First-principles data

| crystal | symmetry | theory | result |
|---|---|---|---|
| Mo3Hg | Pm-3n | LDA | unit cell volume 126.0 Å³; number of atoms in the cell 8; volume per atom 15.75 Å³ |
| La2AlGa | Pm, No. 6 | LDA | unit cell volume 106.5 Å³; number of formula units Z 1 |
| SrMg2PtCd | I4mm, No. 107 | r2SCAN | unit cell volume (10 atoms) 244.2 Å³; volume per atom 24.42 Å³ |
| VWB2 | Amm2, No. 38 | r2SCAN | unit cell volume (8 atoms) 77.28 Å³ |
| ZrHfNbN3 | P3m1, No. 156 | HSE06 | unit cell volume 67.82 Å³; number of formula units Z 1; volume per atom 11.30 Å³ |
| Li2SbNbO6 | R-3, No. 148 | PET-OMat-S (machine-learned potential) | unit cell volume (hexagonal axes, 30 atoms) 326.9 Å³ |
| cubic K2SiF6 | Fm-3m, No. 225 | r2SCAN+rVV10 | unit cell volume 500.0 Å³; number of atoms in the cell 36 |
| CaZnHgF6 | Imm2 | SevenNet-l3i5 (machine-learned potential) | unit cell volume 240.1 Å³; number of formula units Z 2 |